First-principles data

At the DFT (r2SCAN) level, cubic Mo2NbHf (Fm-3m, no. 225) shows a cell volume of 277.2 Å³, a number of atoms in the cell of 16 and a volume per atom of 17.32 Å³.
According to r²SCAN+rVV10, CdSb4Se7 (P-3m1) has a cell volume of 317.3 Å³, a number of atoms in the cell of 12 and a volume per atom of 26.44 Å³.
According to SCAN, cubic AlAu (Fd-3m, no. 227) has a cell volume of 261.6 Å³ and a number of formula units Z of 8.
According to DFT (PBEsol), rhombohedral Ta5C3P2 (R-3m, no. 166) has a cell volume (hexagonal axes, Z = 3) of 380.6 Å³.